Formula & Symmetry & Functional & Result \\
\hline
Co-Pt-Cu compound CoPt$_4$Cu$_3$ & P3m1 & GGA-PBEsol & unit cell volume (8 atoms) 106.9 Å³ \\
gallium titanium oxide (GaTi$_3$O$_6$) & P$\bar{1}$ & r2SCAN+U & unit cell volume (40 atoms) 460.4 Å³; volume per atom 11.51 Å³ \\
AuTeI & P2$_1$/c & GGA-PBE & unit cell volume (Z = 4) 452.4 Å³; volume per atom 37.70 Å³ \\
Bi$_4$S$_3$SeTe$_2$ & R3m & HSE06+D3(BJ) & unit cell volume (hexagonal axes) 824.0 Å³; number of formula units Z 3 \\
silver cobalt tin sulfide (Ag$_2$CoSnS$_4$) & I$\bar{4}$2m & GGA-PBEsol & unit cell volume (Z = 2) 344.0 Å³; volume per atom 21.50 Å³ \\
titanium gallium antimonide (TiGaSb) & P4/nmm & GGA-PBEsol & unit cell volume 112.0 Å³; number of atoms in the cell 6 \\
gallium bismuthide (GaBi) & P2$_1$/m & r2SCAN+rVV10 & unit cell volume (Z = 2) 104.1 Å³; volume per atom 26.03 Å³ \\
PrAs & Fm-3m & BLYP & unit cell volume (8 atoms) 237.8 Å³ \\
V-Cr-Mn-Al compound VCr$_2$MnAl & R3m & r²SCAN & unit cell volume (hexagonal axes, Z = 3) 198.2 Å³ \\
half-Heusler ZrCoBi & - & DFT-LDA & unit cell volume (12 atoms) 226.0 Å³ \\
Cu$_2$GeSTe$_2$ & Imm2 & WC & unit cell volume 285.9 Å³; number of atoms in the cell 12 \\
Co-Au-Cu-In compound CoAuCu$_3$In & P3m1 & GGA-PBEsol & unit cell volume 81.89 Å³; number of atoms in the cell 6; volume per atom 13.65 Å³ \\
Na2Pb & Cmcm & r²SCAN & unit cell volume 338.4 Å³; number of formula units Z 4 \\
Hf-Ta compound Hf$_5$Ta & P$\bar{6}$2m & GGA-PBEsol & unit cell volume (Z = 1) 125.7 Å³; volume per atom 20.94 Å³ \\
Hf-Ti-Os-Ru compound Hf$_8$Ti$_4$Os$_3$Ru & I4/mmm & BEEF-vdW & unit cell volume (Z = 2) 594.4 Å³ \\
CsHf$_6$GaSi$_9$Te$_2$ & P$\bar{4}$m2 & r2SCAN+rVV10 & unit cell volume 364.6 Å³; number of formula units Z 1 \\